First-principles data

Q: What does DFT (r2SCAN) give for ordered Si0.5Ge0.25Sn0.25 (space group P2/m, No. 10)?
A: The minimum distance from Ge to its nearest neighbors is 2.421 angstrom and the longest Ge–neighbour distance in the first coordination sphere is 2.561 angstrom.